At the r2SCAN level, RbLi2YF6 in Pmma shows an atomic volume of 13 Å^3/atom.
According to r2SCAN+rVV10, KBa2NPo in Pmc21 has an atomic volume of 34 Å^3/atom.